Computed values

compound	symmetry	system	method	heat-carrier mean free path (median) [nm]	median group velocity of heat-carrying phonons [km s⁻¹]	median lifetime of heat-carrying phonons [ps]
Ba2YS3	C2/m	at 600 K	r2SCAN+rVV10	32	2.3	12
Zr3TiS8	R-3m	at 300 K	r2SCAN+rVV10	77	3.7	21
BiS2	C2/m	at 300 K	r2SCAN+rVV10	20	1.6	13
Sr3ZnCoO6	C2/c	at 600 K	r2SCAN+U	8.8	3.3	2.5
MgO	R-3m	at 600 K	r2SCAN	4.7	4.7	1.0
BaSr2Ge3O9	P-1	at 300 K	r2SCAN	20	2.3	8.1
titanite-type CaSi2O5	-	at 300 K	r2SCAN	33	4.9	5.9
CrTaO4	I4_1md	at 300 K	r2SCAN+U	83	3.2	22
Ca2LaRuO6	Pc	at 300 K	r2SCAN	29	3.2	7.4
CdCN2	R-3m	at 300 K	r2SCAN	32	3.0	9.8
hexagonal graphite (C)	-	at 600 K	r2SCAN+rVV10	88	10	3.6
AuAsSe	Cm	at 300 K	r2SCAN+rVV10	51	1.7	25